According to r²SCAN, TiV2Ru (space group F-43m) (at 9 GPa) has a softest optical mode frequency at q = 0 (negative if unstable) of 235.8 1/cm.
At the r2SCAN+D3(BJ) level, Al$_{4}$BrClI$_{2}$Se$_{4}$ (space group No. 1) shows a softest optical mode frequency at q = 0 (negative if unstable) of 37.61 1/cm.